{"compound": "BaSrSi", "space_group": "Pnma", "method": "r2SCAN meta-GGA", "hole Frohlich coupling": 1.23, "hole polaron binding [meV]": 29, "hole polaron mass [m_e]": 2.6, "mean longitudinal polar phonon [meV]": 23}
{"compound": "Ge3Si13", "space_group": "P1", "method": "r2SCAN meta-GGA", "hole Frohlich coupling": 0.001, "hole polaron binding [meV]": 0.019, "mean longitudinal polar phonon [meV]": 19}
{"compound": "Cs3SbO3", "space_group": "P213", "method": "r²SCAN+rVV10 and r²SCAN", "hole Frohlich coupling": 6.47, "mean longitudinal polar phonon [meV]": 28}
{"compound": "Ca3LaAs3", "space_group": "P213", "method": "r²SCAN+rVV10 and r²SCAN", "hole Frohlich coupling": 0.775, "hole polaron binding [meV]": 20, "hole polaron mass [m_e]": 0.47, "mean longitudinal polar phonon [meV]": 26}
{"compound": "Cs5Nb2S4Cl9", "space_group": "Immm", "method": "r²SCAN+rVV10 and r²SCAN", "hole Frohlich coupling": 10.2, "mean longitudinal polar phonon [meV]": 17}
{"compound": "K2SrV4O12", "space_group": "P4/nbm", "method": "r2SCAN meta-GGA", "hole Frohlich coupling": 12.7, "mean longitudinal polar phonon [meV]": 40}
{"compound": "WMoTe3Se", "space_group": "P-6m2", "method": "r²SCAN+rVV10 and r²SCAN", "hole Frohlich coupling": 0.071, "hole polaron binding [meV]": 2.1, "mean longitudinal polar phonon [meV]": 30}
{"compound": "Ba3Te2S", "space_group": "Immm", "method": "r²SCAN+rVV10 and r²SCAN", "hole Frohlich coupling": 2.55, "hole polaron binding [meV]": 51, "hole polaron mass [m_e]": 0.92, "mean longitudinal polar phonon [meV]": 19}